compound	space group	case	method	remark	q_min (most negative stable charge) [e]
wurtzite AlN	P63mc	Ge on Al's site next to Sc on Al's site	HSE06	some electrons of Ge_Al–Sc_Al(-2) may be the host's own; shallow levels aren't counted	-2
alpha-quartz silicon(IV) oxide	P3221, no. 154	Al-Mg pair (Al(Si)–Mg(Si))	HSE06	Al_Si–Mg_Si(-3) may not be converged; shallow levels aren't counted	-3
diamond cubic Si	Fd-3m	vacancy of Si next to interstitial Li	HSE06	the atom fills the vacancy; shallow levels aren't counted	-2
monoclinic hafnium(IV) oxide	-	Si-vacancy pair (Si(Hf)–V(Hf))	HSE06	Si_Hf–v_Hf(-4) may not be converged; Si_Hf–v_Hf can rearrange into a lower defect; shallow levels aren't counted	-4